Computed values

At the r2SCAN+rVV10 level, monoclinic Al2HfTe5 (aluminum hafnium telluride) [C2/m] shows a cell volume (160 atoms) of 5155 Å³.
At the vdW-DF3-opt2 level, hexagonal LiDyS2 (lithium dysprosium sulfide) [P63mc] shows a conventional cell volume (8 atoms) of 160.0 Å³.
According to GGA-PBEsol, rhombohedral BaO3Sb [R-3] has a unit cell volume (hexagonal axes) of 452.8 Å³, a number of formula units Z of 6 and a volume per atom of 15.09 Å³.
According to PET-MAD-S 1.6 (machine-learned potential), tetragonal AlAs2In2Sb [I-4m2] has a unit cell volume of 340.6 Å³ and a number of atoms in the cell of 12.
At the r²SCAN level, orthorhombic Ti-Zn-Ga compound TiZn3Ga3 [Cmmm] shows a conventional cell volume of 423.4 Å³ and a number of atoms in the cell of 28.
At the r2SCAN+rVV10 level, CsAgUS3 [Cmcm] shows a unit cell volume (24 atoms) of 653.5 Å³ and a volume per atom of 27.23 Å³.
According to r²SCAN, trigonal OSb2Ti6 [P-3m1] has a unit cell volume (9 atoms) of 143.0 Å³ and a volume per atom of 15.89 Å³.
At the r2SCAN+rVV10 level, rhombohedral As2Mg4Se2Te3Zn4 [R3m] shows a unit cell volume (hexagonal axes) of 1020 Å³ and a number of formula units Z of 3.
According to HSEsol, SrGe2 [P-3m1] has a cell volume V (3 atoms) of 73.83 Å³.
According to r²SCAN, trigonal Au3Ti6N4 (gold titanium nitride) [P-31m] has a unit-cell volume (Z = 2) of 327.3 Å³ and a volume per atom of 12.59 Å³.
According to rev-vdW-DF2, monoclinic ReSSe [Cm] has a conventional cell volume (Z = 6) of 344.5 Å³.
At the r²SCAN level, monoclinic Ag2HfO5Si [P21/c] shows a cell volume (Z = 4) of 473.0 Å³.
At the PET-OMat-S (machine-learned potential) level, cubic Ga-Ag compound GaAg [Pm-3m] shows a conventional cell volume of 35.66 Å³, a number of atoms in the cell of 2 and a volume per atom of 17.83 Å³.
According to rev-vdW-DF2, triclinic SeSnTe [P1] has a conventional cell volume of 338.3 Å³, a number of atoms in the cell of 12 and a volume per atom of 28.19 Å³.
According to r²SCAN, monoclinic As7Au8CrO32 [C2] has a unit cell volume (96 atoms) of 1493 Å³.
According to r²SCAN, rhombohedral ZrTaN3 (zirconium tantalum nitride) [R3c] has a unit cell volume (hexagonal axes) of 363.6 Å³ and a number of atoms in the cell of 30.